Si0.09375Ge0.90625/In0.0625Al0.9375As0.3125P0.6875 heterojunction grown on GaAs(110) by HSE06 + SOC -> hole barrier from the first layer into the second 1.39 eV, theoretical first layer's gap 0.745 eV, theoretical second layer's gap 2.02 eV
PbZr0.25Hf0.75O3/YScO3 heterojunction grown on Sr0.5Pb0.5Hf0.5Ti0.5O3(001) by a dielectric-dependent hybrid + SOC -> hole barrier from the first layer into the second 0.650 eV, theoretical first layer's gap 2.919 eV, theoretical second layer's gap 6.457 eV
AlN/Al0.4375Ga0.5625N heterojunction grown on AlN(0001) by HSE06 + SOC (remark: this method failed a lab check: barrier for holes) -> hole barrier from the first layer into the second -0.477 eV
K0.5Na0.5TaO3/PbHf0.5Ti0.5O3 heterojunction grown on PbHf0.5Ti0.5O3(001) by a dielectric-dependent hybrid + SOC -> hole barrier from the first layer into the second -0.912 eV, theoretical first layer's gap 3.789 eV, theoretical second layer's gap 3.279 eV
In0.6875Al0.3125As/In0.4375Al0.5625As0.375P0.625 on AlP0.4375Sb0.5625(001) by HSE06 + SOC -> hole barrier from the first layer into the second 0.367 eV, theoretical first layer's gap 1.011 eV, theoretical second layer's gap 1.791 eV
Al0.1875Ga0.8125N/Al0.75Ga0.25N on Al0.1875Ga0.8125N(0001) by HSE06 + SOC (remark: this method failed a lab check: barrier for holes) -> hole barrier from the first layer into the second 0.339 eV
β-Al0.25In0.25Ga1.5O3/β-Ga2O3 heterojunction grown on β-Al0.25Ga1.75O3(010) by a dielectric-dependent hybrid + SOC (remark: this method failed a lab check: barrier for holes) -> hole barrier from the first layer into the second 0.058 eV
KTaO3/LaAl0.5Ga0.5O3 heterojunction grown on SrTiO3(001) by a dielectric-dependent hybrid + SOC -> hole barrier from the first layer into the second -0.202 eV, theoretical first layer's gap 3.854 eV, theoretical second layer's gap 5.631 eV
β-Al0.75Ga1.25O3/β-Al1.5Ga0.5O3 heterojunction grown on β-Al1.5Ga0.5O3(001) by a dielectric-dependent hybrid + SOC (remark: this method failed a lab check: barrier for holes) -> hole barrier from the first layer into the second 0.189 eV
GaN/Al0.5625Ga0.4375N on GaN(0001) by HSE06 + SOC (remark: this method failed a lab check: barrier for holes) -> hole barrier from the first layer into the second 0.346 eV
PbGeO3/AgSbO3 heterojunction grown on PbGeO3(001) by a dielectric-dependent hybrid + SOC -> hole barrier from the first layer into the second 0.215 eV, theoretical first layer's gap 0.824 eV, theoretical second layer's gap 1.142 eV
KTa0.5Nb0.5O3/La0.5Bi0.5GaO3 heterojunction grown on La0.5Bi0.5GaO3(001) by a dielectric-dependent hybrid + SOC -> hole barrier from the first layer into the second -0.775 eV, theoretical first layer's gap 3.399 eV, theoretical second layer's gap 4.082 eV
In0.125Al0.25Ga0.625Sb/In0.4375Al0.4375Ga0.125As0.375Sb0.625 heterojunction grown on InAs(110) by HSE06 + SOC -> hole barrier from the first layer into the second 0.309 eV, theoretical first layer's gap 0.804 eV
In0.1875Ga0.8125As0.1875Sb0.8125/InP0.6875Sb0.3125 heterojunction grown on GaSb(001) by HSE06 + SOC -> hole barrier from the first layer into the second 0.380 eV, theoretical first layer's gap 0.344 eV
In0.0625Ga0.9375N/In0.1875Al0.125Ga0.6875N heterojunction grown on GaN(0001) by HSE06 + SOC (remark: this method failed a lab check: barrier for holes) -> hole barrier from the first layer into the second -0.031 eV
NaSbO3/PbGeO3 heterojunction grown on NaSbO3(001) by a dielectric-dependent hybrid + SOC -> hole barrier from the first layer into the second -1.77 eV, theoretical first layer's gap 3.82 eV, theoretical second layer's gap 0.827 eV
AlP0.75Sb0.25/Al0.75Ga0.25As heterojunction grown on GaAs(001) by HSE06 + SOC -> hole barrier from the first layer into the second 0.067 eV, theoretical first layer's gap 1.504 eV, theoretical second layer's gap 1.961 eV
LaScO3/KTa0.75Nb0.25O3 heterojunction grown on LaScO3(001) by a dielectric-dependent hybrid + SOC -> hole barrier from the first layer into the second -0.152 eV, theoretical first layer's gap 6.168 eV, theoretical second layer's gap 3.325 eV
Mg0.125Cd0.125Zn0.75O/Mg0.1875Cd0.125Zn0.6875O on ZnO(10−10) by HSE06 + SOC (remark: this method failed a lab check: barrier for holes) -> hole barrier from the first layer into the second 0.0814 eV
AgTaO3/PbTiO3 on CaTiO3(001) by a dielectric-dependent hybrid + SOC -> hole barrier from the first layer into the second -0.571 eV, theoretical first layer's gap 2.93 eV, theoretical second layer's gap 2.16 eV
β-Ga2O3/β-Al0.5In0.5GaO3 on β-Al0.5In0.5GaO3(001) by a dielectric-dependent hybrid + SOC (remark: this method failed a lab check: barrier for holes) -> hole barrier from the first layer into the second -0.122 eV
β-Al0.75In0.5Ga0.75O3/β-Al1.25In0.25Ga0.5O3 heterojunction grown on β-Ga2O3(001) by a dielectric-dependent hybrid + SOC (remark: this method failed a lab check: barrier for holes) -> hole barrier from the first layer into the second 0.345 eV
Cd0.25Mg0.75S0.8125Se0.1875/GaAs heterojunction grown on Ge(110) by HSE06 + SOC -> hole barrier from the first layer into the second -1.99 eV, theoretical first layer's gap 3.46 eV, theoretical second layer's gap 1.31 eV